Simulation summary

Calculations on tetragonal LuFe₂Si₂ (I4/mmm, No. 139) with TM yield a cell volume V of 140.1 Å³ and a number of formula units Z of 2.
Calculations on monoclinic Sr₂Lu₂S₅ (C2/m, No. 12) with r2SCAN+rVV10 yield a volume of the conventional unit cell of 886.3 Å³, a number of atoms in the cell of 36 and a volume per atom of 24.62 Å³.
Calculations on MgZn4O5 (P63mc) with rigid-ion Morse (force field) yield a volume of the unit cell (20 atoms) of 234.3 Å³.
Calculations on tetragonal Zr₄RuOs₃ (I4/mmm, No. 139) with DFT-r2SCAN yield a unit-cell volume of 279.7 Å³ and a number of atoms in the cell of 16.
Calculations on hexagonal LaCo₃Ga₂ (P6/mmm, No. 191) with DFT-r2SCAN yield a cell volume V of 279.7 Å³, a number of atoms in the cell of 18 and a volume per atom of 15.54 Å³.
With DFT-r2SCAN, we obtain for Cd2SeS (P-4m2) a volume of the unit cell of 108.5 Å³ and a number of formula units Z of 1.
Calculations on Ga2PAs (P3m1) with MACE-MPA-0 (machine-learned potential) yield a unit-cell volume (8 atoms) of 178.5 Å³.
Calculations on CaGa4O7 (C2/c) with DFT-r2SCAN yield a volume of the unit cell of 649.4 Å³, a number of formula units Z of 4 and a volume per atom of 13.53 Å³.
With DFT-r2SCAN, we obtain for Ho3ONSe2 (C2/m) a unit-cell volume of 568.4 Å³, a number of atoms in the cell of 28 and a volume per atom of 20.30 Å³.
Calculations on monoclinic H₈NC₃Cl (P2₁/c, No. 14) with DFT-r2SCAN yield a unit cell volume of 495.3 Å³ and a number of formula units Z of 4.
Calculations on rhombohedral HoFe₂Al (R-3m, No. 166) with DFT-r2SCAN yield a volume of the unit cell (hexagonal axes, Z = 9) of 581.8 Å³.
With DFT-PBE, we obtain for orthorhombic VTiSi₂ (Cmmm, No. 65) a volume of the conventional unit cell (8 atoms) of 110.4 Å³.
Calculations on tetragonal SrNi₂Si₂ (I4/mmm, No. 139) with DFT-r2SCAN yield a cell volume (Z = 2) of 167.2 Å³ and a volume per atom of 16.72 Å³.
Calculations on monoclinic Ti₆Al₂InN₃ (C2/m, No. 12) with DFT-HSE06 yield a volume of the unit cell of 320.9 Å³ and a number of atoms in the cell of 24.
With DFT-PBEsol, we obtain for CoAuAl2 (Fm-3m) a unit-cell volume (Z = 4) of 216.9 Å³ and a volume per atom of 13.56 Å³.
With DFT-PBEsol, we obtain for monoclinic Cd₂V₂O₇ (C2/m, No. 12) a unit cell volume of 309.0 Å³ and a number of atoms in the cell of 22.